Computed values

r2SCAN with HSE06's shift run on glassy In0.75Hf0.25O1.625 (remark: a learned potential made the glass) finished: refractive index at 633 nm = 2.097